| Formula | Symmetry | Method | Result |
|---|---|---|---|
| cubic SrTiO3 | Pm-3m | PET-OMat-S (machine-learned potential) | conventional cell volume 61.29 Å³; number of atoms in the cell 5 |
| ZrHfSi2O8 | I-4m2 | GGA-PBEsol | volume of the conventional unit cell (24 atoms) 259.6 Å³ |
| AlPd7 | I4/mmm | GFN1-xTB (tight binding) | cell volume 246.3 Å³; number of atoms in the cell 16 |
| Pt4Ti4SiGe3 | P-43m | GGA-PBEsol | volume of the unit cell 205.2 Å³; number of formula units Z 1 |